First-principles data

Compound, Symmetry, Functional, Result
orthorhombic Mg₅In₃, "Fmmm, orthorhombic", r²SCAN, unit cell volume 717.4 Å³; number of atoms in the cell 32; volume per atom 22.42 Å³
orthorhombic NpNiB₄, "Pbam, orthorhombic", GGA-PBEsol, unit cell volume 222.2 Å³; number of atoms in the cell 24; volume per atom 9.260 Å³
Rb32AcTi7O31F, P1, r2SCANh, unit cell volume 1574 Å³; number of atoms in the cell 72
HfSi5C3Ge3, P3m1, GFN1-xTB (tight binding), unit cell volume 198.8 Å³; number of atoms in the cell 12